DFT results

Pb2HfVO6 [P4mm]; PBE+U; unit cell volume: 139.1 Å³; number of atoms in the cell: 10
CuInSn [#156]; PBE; unit cell volume (3 atoms): 66.20 Å³
cubic HfO2; MACE-MPA-0+D3(BJ) (machine-learned potential); unit cell volume: 128.6 Å³; number of formula units Z: 4; volume per atom: 10.72 Å³
CuAgTi3TeP6O24 [#146]; r2SCAN; unit cell volume (hexagonal axes, 108 atoms): 1402 Å³; volume per atom: 12.98 Å³